Computed values

VTe (vanadium monotelluride) in R-3m, No. 166
functional: r2SCAN+rVV10
net magnetic moment: 0.00 μB per formula unit

Cd7MgO8 in P3m1, No. 156
functional: r2SCANh
net moment: 0.00 μB/formula unit

Nb2MgB4 in Immm, No. 71
functional: r2SCAN
total magnetic moment: 0.00 μB per formula unit

CrBO3 (chromium borate) in R-3c, No. 167
functional: r2SCAN+U
remark: the magnetic order is undecided
net magnetic moment: 3.0 μB per formula unit